[experimental] Nb0.6Pd0.4 (P42/mnm, σ): Sommerfeld coefficient = 2.66 mJ/(mol K²)
[experimental] YB6 (approximate, extrapolated): Sommerfeld coefficient = 2.52 mJ/(mol K²)
[experimental] Pu (δ): Sommerfeld coefficient = 53 mJ/(mol K²)
[experimental] Nb0.058Mo0.346Re0.139Ru0.380Rh0.077 (P63/mmc, hcp): Sommerfeld coefficient = 3.7 mJ/(mol K²)
[experimental] PdH0.96: Sommerfeld coefficient = 0.78 mJ/(mol K²)
[experimental] UGe2 (ferromagnetic state, ambient pressure): Sommerfeld coefficient = 35.1 mJ/(mol K²)
[experimental] CuPt (disordered): Sommerfeld coefficient = 1.65 mJ/(mol K²)
[experimental] NdOs4As12 (Im-3, filled skutterudite, from fit with Debye and Einstein terms): Sommerfeld coefficient = 258 mJ/(mol K²)